Calculated properties

ordered Ge0.0625Si0.9375 (P1, no. 1) by DFT (r2SCAN) → number of 4s electrons per germanium atom in filled states 1.3, Ge 4s-band center vs. VBM (occupied states) -9.28 eV, number of 4p electrons per germanium atom in filled states 2.8, Ge 4p-band center vs. VBM (occupied states) -3.51 eV, number of 3p electrons per silicon atom in filled states 2.8, Si 3p-band center vs. VBM (occupied states) -3.68 eV
InSnICl2 (P1) by r2SCAN+rVV10 → number of 5p electrons per iodine atom in filled states 5.2, I 5p-band center vs. VBM (occupied states) -1.81 eV, number of 3p electrons per chlorine atom in filled states 5.4, Cl 3p-band center vs. VBM (occupied states) -3.18 eV
Y3GaTe6 (Cmc21) by r2SCAN+rVV10 → number of 4d electrons per yttrium atom in filled states 1.8, number of 4s electrons per gallium atom in filled states 1.2, Ga 4s-band center vs. VBM (occupied states) -7.11 eV, number of 4p electrons per gallium atom in filled states 1.9, number of 5s electrons per tellurium atom in filled states 1.7, Te 5s-band center vs. VBM (occupied states) -10.72 eV
ScPdAgAl (F-43m, no. 216) by DFT (r2SCAN) → number of 3p electrons per aluminum atom in filled states 2.7, occupied Al 3p band centre relative to EF -2.89 eV
La2MnRhSi4 (Amm2) by DFT (r2SCAN) → number of 5d electrons per lanthanum atom in filled states 2.3, occupied La 5d band centre relative to EF -2.74 eV, number of 4f electrons per lanthanum atom in filled states 0.2, occupied La 4f band centre relative to EF -1.98 eV, number of 3d electrons per manganese atom in filled states 5.6, occupied Mn 3d band centre relative to EF -3.03 eV
PdCuZn (I4mm, no. 107) by DFT (r2SCAN) → number of 4d electrons per palladium atom in filled states 9.5, occupied Pd 4d band centre relative to EF -3.17 eV, number of 3d electrons per copper atom in filled states 9.8, occupied Cu 3d band centre relative to EF -2.95 eV, number of 3d electrons per zinc atom in filled states 10, occupied Zn 3d band centre relative to EF -7.57 eV
ZnInAlTe2Se2 (P1) by r2SCAN+rVV10 → number of 5s electrons per tellurium atom in filled states 1.7, Te 5s-band center vs. VBM (occupied states) -10.80 eV, number of 5p electrons per tellurium atom in filled states 4.5, Te 5p-band center vs. VBM (occupied states) -2.20 eV, number of 4p electrons per selenium atom in filled states 4.7, Se 4p-band center vs. VBM (occupied states) -2.77 eV
LaPd2BiSb (P4/nmm) by DFT (r2SCAN) → number of 5d electrons per lanthanum atom in filled states 2.0, occupied La 5d band centre relative to EF -2.30 eV, number of 4f electrons per lanthanum atom in filled states 0.2, occupied La 4f band centre relative to EF -1.70 eV, number of 4d electrons per palladium atom in filled states 9.3, occupied Pd 4d band centre relative to EF -3.26 eV